Computed values

- rhombohedral Fe7Nb2Ta4 [#166]: DFT-r2SCAN unit-cell volume (hexagonal axes, Z = 3) 560.0 Å³, volume per atom 14.36 Å³
- rhombohedral F6IK [#148]: DFT-PBEsol volume of the unit cell (hexagonal axes) 395.0 Å³, number of formula units Z 3
- orthorhombic IrNi3Ru4 [#42]: PET-OMat-S (machine-learned potential) volume of the conventional unit cell (32 atoms) 412.7 Å³
- trigonal Pt5S8Se2 [#164]: rev-vdW-DF2 volume of the conventional unit cell 279.4 Å³, number of formula units Z 1
- cubic Ru [#225]: DFT-PBEsol conventional cell volume 53.47 Å³, number of atoms in the cell 4, volume per atom 13.37 Å³
- rhombohedral KO3RbSn2 [#166]: DFT-PBE unit-cell volume (hexagonal axes, Z = 3) 497.7 Å³, volume per atom 23.70 Å³
- trigonal CHf2 [#164]: vdW-DF3-opt2 unit-cell volume (3 atoms) 48.48 Å³
- A15 SnTa3: DFT-PBEsol unit cell volume 145.8 Å³, number of formula units Z 2
- monoclinic Ba2GeS8SnSr2 [#6]: DFT-HSE06 unit cell volume 390.2 Å³, number of atoms in the cell 14
- hexagonal TeTi2 [#194]: DFT-r2SCAN volume of the unit cell (Z = 2) 121.1 Å³
- Sr2GeO4 [P21/c]: SevenNet-0+D3(BJ) (machine-learned potential) conventional cell volume 421.2 Å³, number of formula units Z 4
- rhombohedral Be4Li5N3 [#166]: DFT-r2SCAN volume of the unit cell (hexagonal axes) 394.2 Å³, number of formula units Z 3
- TaGe [F-43m]: rev-vdW-DF2 volume of the conventional unit cell 199.8 Å³, number of atoms in the cell 8
- RbPb3O3F3 [R3]: r2SCAN+rVV10 volume of the conventional unit cell (hexagonal axes) 555.3 Å³, number of atoms in the cell 30
- ScAlO3 [P63cm]: DFT-HSE06 volume of the conventional unit cell 306.3 Å³, number of formula units Z 6
- tetragonal Pb2SSe [#123]: rSCAN unit-cell volume (4 atoms) 111.4 Å³
- orthorhombic In3N4Y [#65]: DFT-PBE unit-cell volume 215.6 Å³, number of atoms in the cell 16
- monoclinic Bi4BrI3Se4 [#8]: rVV10 conventional cell volume (24 atoms) 848.3 Å³
- tetragonal FSmTe [#129]: DFT-PBEsol cell volume (Z = 2) 127.6 Å³
- orthorhombic P2Sb2Ti [#38]: DFT-r2SCAN volume of the conventional unit cell (10 atoms) 215.7 Å³
- triclinic Br12Cs3Cu3Y2 [#1]: r2SCAN+rVV10 unit cell volume (20 atoms) 675.6 Å³
- tetragonal NiRh2V [#123]: GAM cell volume (4 atoms) 52.34 Å³
- MgHg3S2Se2 [R3m]: SCAN+rVV10 cell volume (hexagonal axes) 631.6 Å³, number of formula units Z 3
- monoclinic Cu2La8Pd [#12]: DFT-r2SCAN unit-cell volume 660.9 Å³, number of formula units Z 2